Within r²SCAN+U, MnMoO₆Sr₂ in P2₁/c is found to have a free path beyond which half of the heat is carried at 300 K by the Boltzmann equation in r2SCAN+U of 20.8 nm and a share of the heat-carrying phonons' scattering that is by four-phonon collisions at 300 K by the Boltzmann equation in r2SCAN+U of 11.9 %.